crystal & space group & system & method & remark & result \\
\hline
tetragonal WBi$_2$O$_6$ & P4$_2$/mnm, #136 & neutral point defect Bi$_{\mathrm{W}}$, 36-atom cell, from the pure elements & AM05 & doubtful: it includes the strain energy of another functional's geometry & defect formation energy 5.7 eV \\
orthorhombic GaNi$_3$Ca$_3$ & Cmcm, #63 & - & DFT-r2SCAN & - & unscreened intraband plasma energy 3.28 eV; lowest unscreened intraband plasma energy over electric-field directions 2.15 eV; lowest-energy plasmon 11.44 eV; negative of the ratio of the real to the imaginary part of the permittivity at 633 nm 0.37; fraction of incident sunlight absorbed by an opaque specimen 40 %; visible transmittance T$_{vis}$ at a film thickness of 10 nm 34 % \\
monoclinic AlGaLa & C2/m, #12 & - & DFT-r2SCAN & - & electronic DOS at the Fermi energy 0.44 per eV per atom \\
monoclinic CeBa$_2$Rb$_3$O$_6$ & C2/m, #12 & - & DFT-r2SCAN & - & volume 21 Å³/atom \\